Calculated properties

| Crystal | Space group | System | Method | Remark | Result |
|---|---|---|---|---|---|
| tin germanide (SnGe$_{4}$) | R3m, no. 160 | +1.6% [0001] uniaxial strain | GFN1-xTB (tight binding) | - | energy difference ΔE with respect to the unstrained lattice 1.723 meV atom⁻¹; applied uniaxial stress (σ > 0 for tension) 1.268 GPa |
| Fe$_{5}$BGe$_{2}$ | I4/mcm, no. 140 | under biaxial strain of +2% in the (100) plane | PET-OMat-S (machine-learned potential) | - | energy difference ΔE with respect to the unstrained lattice 5.907 meV atom⁻¹; avg. in-plane stress (+ = tension) 4.119 GPa |
| zinc blende cadmium telluride | F-43m, no. 216 | +1.6% [110] uniaxial strain | DFT-LDA | - | energy difference ΔE with respect to the unstrained lattice 1.073 meV atom⁻¹; applied uniaxial stress (σ > 0 for tension) 0.668 GPa |
| Cs2InBiI6 | R3 | +1.5% shear strain between [1-100] and [0001] | SevenNet-0 (machine-learned potential) | doubtful: it relaxed to a cell whose proportions differ from the given one's by over 8% | energy difference ΔE with respect to the unstrained lattice 0.318 meV atom⁻¹; shear stress τ 0.040 GPa |
| lead tin telluride (PbSnTe$_{2}$) | R3m, no. 160 | -2.4% [1-100] uniaxial strain | CHGNet 0.3.0 (machine-learned potential) | - | energy difference ΔE with respect to the unstrained lattice -0.166 meV atom⁻¹; applied uniaxial stress (σ > 0 for tension) -0.234 GPa |
| Si2GeSn | P3m1 | -3% biaxial strain in the (10-10) plane, other dimensions held | PET-OMat-S (machine-learned potential) | - | energy difference ΔE with respect to the unstrained lattice 22.71 meV atom⁻¹; avg. in-plane stress (+ = tension) -5.195 GPa |
| indium aluminum nitride (In$_{4}$AlN$_{5}$) | R3m, no. 160 | -3% [1-100] uniaxial strain | PET-OMat-S (machine-learned potential) | - | energy difference ΔE with respect to the unstrained lattice 6.661 meV atom⁻¹; applied uniaxial stress (σ > 0 for tension) -4.675 GPa |
| Ag$_{5}$PO$_{4}$F$_{2}$ | Amm2, no. 38 | +1.5% [100] uniaxial strain | GGA-PBEsol | - | energy difference ΔE with respect to the unstrained lattice 0.580 meV atom⁻¹; applied uniaxial stress (σ > 0 for tension) 0.888 GPa |
| Ru$_{2}$Al$_{3}$ intermetallic | I4/mmm, no. 139 | -1.5% [100] uniaxial strain | r²SCAN-L | - | energy difference ΔE with respect to the unstrained lattice 2.825 meV atom⁻¹; applied uniaxial stress (σ > 0 for tension) -4.207 GPa |
| A-type yttria | - | +0.75% [1-100] uniaxial strain | BEEF-vdW | - | energy difference ΔE with respect to the unstrained lattice 0.136 meV atom⁻¹; applied uniaxial stress (σ > 0 for tension) 0.415 GPa |
| weberite-type Ag$_{2}$Te$_{2}$O$_{7}$ | - | under biaxial strain of +1.5% in the (001) plane | MACE-MPA-0 (machine-learned potential) | - | energy difference ΔE with respect to the unstrained lattice 3.447 meV atom⁻¹; avg. in-plane stress (+ = tension) 2.718 GPa |
| 3R-gallium selenide | - | -0.8% [11-20] uniaxial strain | BEEF-vdW | - | energy difference ΔE with respect to the unstrained lattice 0.411 meV atom⁻¹; applied uniaxial stress (σ > 0 for tension) -0.582 GPa |
| 3R-silver indium oxide | - | -1% [11-20] uniaxial strain | GGA-PBEsol | - | energy difference ΔE with respect to the unstrained lattice 0.713 meV atom⁻¹; applied uniaxial stress (σ > 0 for tension) -1.343 GPa |
| PtO2 | P63mc | +2% biaxial strain in the (0001) plane | r²SCAN+rVV10 | - | energy difference ΔE with respect to the unstrained lattice 12.62 meV atom⁻¹; avg. in-plane stress (+ = tension) 8.820 GPa |
| La4Se3SCl4 | Pm | -1.2% biaxial strain in the (001) plane | PET-OMat-S (machine-learned potential) | - | energy difference ΔE with respect to the unstrained lattice 2.326 meV atom⁻¹; avg. in-plane stress (+ = tension) -1.249 GPa |
| Ag$_{2}$HgGeTe$_{4}$ | I-4, no. 82 | under biaxial strain of -0.75% in the (001) plane | r²SCAN+D3(BJ)+SOC | - | energy difference ΔE with respect to the unstrained lattice 0.422 meV atom⁻¹; avg. in-plane stress (+ = tension) -0.285 GPa |
| Te (tellurium) | P3$_{1}$21, no. 152 | uniaxial [0001] strain of +1%, laterally clamped | GGA-PBEsol | doubtful: it relaxed to a cell whose proportions differ from the given one's by over 8% | energy difference ΔE with respect to the unstrained lattice 0.835 meV atom⁻¹; applied uniaxial stress (σ > 0 for tension) 0.863 GPa |
| V$_{7}$Mo$_{2}$ intermetallic | C2/m, no. 12 | under biaxial strain of +2.25% in the (100) plane | PET-MAD-S 1.6 (machine-learned potential) | - | energy difference ΔE with respect to the unstrained lattice 10.76 meV atom⁻¹; avg. in-plane stress (+ = tension) 5.495 GPa |
| L12 TiCo$_{3}$ | Pm-3m, no. 221 | +1.5% [111] uniaxial strain | EAM (force field) | - | energy difference ΔE with respect to the unstrained lattice 1.996 meV atom⁻¹; applied uniaxial stress (σ > 0 for tension) 3.362 GPa |
| beryllium mercury zinc selenide (Be$_{2}$HgZn$_{2}$Se$_{5}$) | R3m, no. 160 | -1.5% [11-20] uniaxial strain | PET-OMat-S (machine-learned potential) | - | energy difference ΔE with respect to the unstrained lattice 1.118 meV atom⁻¹; applied uniaxial stress (σ > 0 for tension) -1.073 GPa |
| wurtzite gallium nitride | P6$_{3}$mc, no. 186 | uniaxial [1-100] strain of +2.4%, laterally clamped | PET-OMat-S (machine-learned potential) | - | energy difference ΔE with respect to the unstrained lattice 6.980 meV atom⁻¹; applied uniaxial stress (σ > 0 for tension) 7.719 GPa |
| Ti$_{3}$Cu$_{4}$ intermetallic | I4/mmm, no. 139 | under biaxial strain of +1.2% in the (001) plane | PET-OMat-S (machine-learned potential) | - | energy difference ΔE with respect to the unstrained lattice 2.540 meV atom⁻¹; avg. in-plane stress (+ = tension) 2.410 GPa |
| ZnCdAt$_{4}$ | P222$_{1}$, no. 17 | shear strain of +5.4% between the [010] and [001] directions | GGA-PBEsol | - | energy difference ΔE with respect to the unstrained lattice 3.431 meV atom⁻¹; shear stress τ 0.500 GPa |
| Rb$_{2}$SbSeCl$_{5}$ | I4mm, no. 107 | shear strain of +1.12% between the [110] and [001] directions | PET-OMAD-S+D3(BJ) (machine-learned potential) | - | energy difference ΔE with respect to the unstrained lattice 0.157 meV atom⁻¹; shear stress τ 0.153 GPa |